Formula  Space group  System  Theory  Remark  Result  experiment
Fm-3m Au(100) on P4/nmm BaHfN2(001), fit 2  -  -  r²SCAN+rVV10 with HSE06 band edges  this method failed a lab check: a barrier's change between two metals on one substrate  electron barrier 1.78 eV; hole barrier 0.366 eV  -
BRh₂RuSc  #123  -  DFT-r2SCAN  -  mean Bader basin volume (Sc) 10.1 Å³; mean Bader basin volume (Ru) 17.4 Å³; mean Bader basin volume (Rh) 17.4 Å³; mean Bader basin volume (B) 6.1 Å³  -
MgTe₂ (110)/GaAs (110) heterointerface  -  -  r²SCAN+rVV10 with HSE06 band edges  -  valence offset (film less substrate) -0.324 eV; conduction offset (film less substrate) 0.113 eV  -
As₃Ga₅PSb  #44  -  DFT (LDA)  -  formation energy -0.3 eV/atom  -
Ba₂Se₅Te  #8  -  r²SCAN + SOC  The undoped crystal's own electrons and holes change the coefficient by 10 μV/K or more up to 10¹⁸ per cm³ at 600 K and up to 10¹⁹ at 900 K, and the second set's often at heavier doping and lower temperature too. Those values, of which some even have their sign reversed, hang on the gap, and on giving electrons and holes the same relaxation time. r2SCAN usually makes a gap too narrow. HSE06 gives these bands a gap of 0.99 eV  undoped conductivity over relaxation time (third, 300 K) 1.9e-06 ×10¹⁸ per Ω m s; undoped conductivity over relaxation time (third, 600 K) 0.0027 ×10¹⁸ per Ω m s; undoped conductivity over relaxation time (third, 900 K) 0.040 ×10¹⁸ per Ω m s  -
Bi₂ScSe₄  #166  -  DFT-r2SCAN  -  density of states within about 0.2 eV of the Fermi level 0.439 states/eV per atom  -
Rb3Tl2S4  C2/c  -  r²SCAN+rVV10  -  plasma frequency 1.35 eV; rms Fermi velocity 2.45 ×10⁵ m/s; resistivity times mean free path 70.7 ×10⁻¹⁶ Ω m²; lowest plasma frequency 0.30 eV; highest plasma frequency 2.21 eV; resistivity times mean free path along best axis 26.8 ×10⁻¹⁶ Ω m²  -
Ca3Ga3Ge2SbO14  P321  -  DFT-r2SCAN  -  volume 13 Å³/atom  -
Ag₂CdS₂Se₂Sn  #42  Fe_{Sn}, at the defect's most favorable μ limit  r²SCAN+rVV10 with HSE06 band edges  -  formation energy with Fermi level in mid gap 1.05 eV  -
pyrochlore O₇Ru₂Y₂  -  -  DFT-r2SCAN  -  Curie Weiss temperature -450 K  Curie-Weiss temperature = -1100 K (pyrochlore)
In₂Ir₅Sn₅  #107  -  DFT-r2SCAN  -  reflectance (450 nm) 45 %; reflectance (550 nm) 44 %; reflectance (633 nm) 44 %; reflectance (650 nm) 44 %  -
BeB2CN4  Cm  -  DFT-HSE06  -  theoretical band gap 4.2 eV  -
R-3m RbYS2(10-14) on Pn-3m Cu2O(110)  -  -  r²SCAN+rVV10  -  work of separation 1.18 J/m²; shortest distance across 2.10 Å; interface dipole -1.72 eV  -
AuSbSn₂  #160  -  r²SCAN+rVV10  -  plasma frequency 7.14 eV; rms Fermi velocity 10.5 ×10⁵ m/s; resistivity times mean free path 10.8 ×10⁻¹⁶ Ω m²; lowest plasma frequency 6.10 eV; highest plasma frequency 8.86 eV; resistivity times mean free path along best axis 7.09 ×10⁻¹⁶ Ω m²  -
GaPSbSr₂  #11  -  r²SCAN+rVV10  -  colour CIELAB (L*) 62; colour CIELAB (a*) 1; colour CIELAB (b*) -4; colour CIELAB (C*) 4  -
OSb₂Sc₄  #139  -  DFT-r2SCAN  -  interband ε2 (3 eV) 10; interband ε2 (5 eV) 9.5  -
GeLa₄SbTe₂  #10  -  r²SCAN+rVV10  -  states at the Fermi level per eV per atom of its element (La 5d) 0.43; states at the Fermi level per eV per atom of its element (La 4f) 0.061; states at the Fermi level per eV per atom of its element (Ge 4s) 0.001; states at the Fermi level per eV per atom of its element (Ge 4p) 0.10; states at the Fermi level per eV per atom of its element (Sb 5s) 0.001; states at the Fermi level per eV per atom of its element (Sb 5p) 0.063  -
Hf₃Rh₄  #148  -  DFT-r2SCAN  -  states at the Fermi level 0.59 per eV per atom  -
TlCuZrS3  Cmcm  -  DFT-r2SCAN  -  bulk modulus 47 GPa  -
Ge₆Y₅  #65  -  DFT-r2SCAN  -  interband ε2 (3 eV) 16; interband ε2 (5 eV) 8.7  -
DyLi₃Sb₂  #164  Te_{Sb}, at the defect's most favorable μ limit  r²SCAN with HSE06 band edges  -  formation energy with Fermi level at valence band top (charge +1) 0.14 eV; formation energy with Fermi level at valence band top (charge 0) 0.26 eV  -
Al₃As₂In₂P₃  #8  (010) face, 4.0 Å slab  DFT-r2SCAN  -  surface ionization energy 5.8 eV  -
AuIn₄Pd₅  #123  -  DFT-r2SCAN  -  unscreened plasma energy of free electrons 6.81 eV; least unscreened plasma energy over polarisations 5.81 eV; lowest plasmon 11.18 eV; plasmonic quality −ε1/ε2 at 633 nm 0.94; sunlight absorbed by an opaque piece 31 %; daylight through a 10 nm film 43 %  -
CrCu₄Se₄  #121  temp. 300 K  DFT-r2SCAN  metallic, and in good metals electrons carry most of the heat; the lattice part leaves out scattering by electrons, so may be too high  lattice thermal conductivity (a) 2.9 W/(m K); lattice thermal conductivity (b) 2.9 W/(m K); lattice thermal conductivity (c) 2.6 W/(m K)  -